Within DFT (PBEsol), Ga₂S₂Te (I4₁md) is found to have a mean coefficient of linear thermal expansion at T = 300 K of 9.396 10⁻⁶/K, a heat-capacity-weighted average of the mode Grüneisen parameters at 300 K of 0.517, a Cp at 300 K of 114.55 J/(mol K) and a third-law entropy at 298.15 K of 171.15 J/(mol K). diamond-cubic Ge (Fd-3m) was studied in r2SCAN meta-GGA, where its mean coefficient of linear thermal expansion at T = 300 K equals 6.269 10⁻⁶/K, its heat-capacity-weighted average of the mode Grüneisen parameters at 300 K equals 0.801, its Cp at 300 K equals 23.13 J/(mol K) and its third-law entropy at 298.15 K equals 31.20 J/(mol K). Experiment gives it a linear thermal expansion coefficient of 6 10⁻⁶/K (diamond (A4), mean value), a Grüneisen parameter of 0.77 (diamond), a heat capacity of 23.2 J/(mol K) (diamond, 300 K) and a standard entropy of 7.45 cal/(mol K) (298 K).